DFT results

Task: estimate the DFT-r2SCAN result for Ba₂SnS₃ in C2/c.
Answer: unit cell volume 740.1 Å³, number of atoms in the cell 24 and volume per atom 30.84 Å³

Task: estimate the DFT (LDA) result for MgCd₂ZnTe₄ in I4̄.
Answer: cell volume V 501.3 Å³, number of formula units Z 2 and volume per atom 31.33 Å³